| formula | space group | functional | remark | result |
|---|---|---|---|---|
| Sr3Cr2O8 | R-3m | RPBE | - | cell volume (hexagonal axes, 39 atoms) 582.7 Å³ |
| SrGa2Zn2 | Imm2 | DFT-PBE | - | unit cell volume 209.1 Å³; number of atoms in the cell 10; volume per atom 20.91 Å³ |
| Rb3Ag3Sb2 | R-3m | DFT-r2SCAN | - | unit-cell volume (hexagonal axes) 816.6 Å³; number of atoms in the cell 24 |
| Np2Pd2In | P4/mbm | PET-OMat-S (machine-learned potential) | not the ground state | unit-cell volume (Z = 2) 226.1 Å³; volume per atom 22.61 Å³ |